Simulation summary

[r2SCAN+U] Cu₂FeGaO₄ (P3̄m1): n(Cu 3d) per atom summed over filled states = 9.6, centre of gravity of the occupied Cu 3d states with respect to the top of the valence band = -1.55 eV, n(Fe 3d) per atom summed over filled states = 5.7, centre of gravity of the occupied Fe 3d states with respect to the top of the valence band = -6.86 eV, n(Ga 4s) per atom summed over filled states = 0.5, centre of gravity of the occupied Ga 4s states with respect to the top of the valence band = -7.62 eV
[r2SCAN+U and HSE06] ZnVF6 (P-1): ε_s = 8.3
[r2SCAN+rVV10] HfS₈Zr₃ (R3̄m), T = 300 K: frequency at 50% cumulative lattice thermal conductivity for 100 nm grains = 57 1/cm, frequency at 90% cumulative lattice thermal conductivity for 100 nm grains = 152 1/cm
[r2SCAN+rVV10 with HSE06 band edges] LiRhO₂(101̄4)/Ba₂In₂O₅(100) interface: ΔE_v (LiRhO₂ relative to Ba₂In₂O₅) = -0.72 eV, ΔE_c (LiRhO₂ relative to Ba₂In₂O₅) = 0.49 eV
[r2SCAN with HSE06 band edges] ordered inverse spinel O₄SnZn₂ (P4₁22), Zn antisite on the Sn site (ZnSn), at the allowed chemical potentials that minimize its formation energy (remark: further charges may be stable): energy of defect formation with the Fermi level at the gap centre = 2.60 eV
[r2SCAN+rVV10 shifted to the HSE06 gap] lucabindiite (As₄ClKO₆): direct absorption onset at α = 1 μm⁻¹ = 4.95 eV, calculated absorption threshold measured from the band-gap energy = 0.28 eV, direct absorption onset at α = 10 μm⁻¹ = 5.01 eV, α_direct at λ = 589 nm = 0.00 per μm, theoretical maximum power conversion efficiency of a 0.5 μm thick solar cell from direct absorption = 0.0 %
[r2SCAN+rVV10] BaSbSc (I4/mmm): mean atoms-in-molecules (AIM) charge on Ba = 1.10 e, mean atoms-in-molecules (AIM) charge on Sc = 0.92 e, mean atoms-in-molecules (AIM) charge on Sb = -2.01 e
[DFT (r2SCAN)] InLa₆Sn₂ (P6̄2m): shear modulus = 18.3 GPa, Young's modulus = 48.2 GPa, Poisson's ratio σ = 0.32, crystal density = 6.27 g/cm³, bulk modulus = 43.8 GPa, universal elastic anisotropy index = 0.07
[r2SCAN+U shifted to the HSE06 gap] CaLaO₆V₂ (Pm): calculated absorption threshold measured from the band-gap energy = 0.19 eV, direct absorption onset at α = 10 μm⁻¹ = 1.82 eV, theoretical maximum power conversion efficiency of a 0.5 μm thick solar cell from direct absorption = 23.8 %
[dielectric-dependent PBE0] a-Al₂Ti₂O₇/GaN insulator-semiconductor interface (remark: a learned potential made the glass): calculated insulator bandgap E_g = 5.57 eV
[DFT (r2SCAN)] zircon GeO₄Th: shear modulus = 56 GPa, Young's modulus = 152 GPa
[r2SCAN+rVV10] GaO₃Sb (R3̄): K/μ = 1.56, longitudinal sound velocity = 3.94 km/s, transverse elastic wave velocity v_t = 2.31 km/s, average sound velocity = 2.57 km/s, T_Debye = 312 K, κ_ph,min = 0.80 W/(m·K)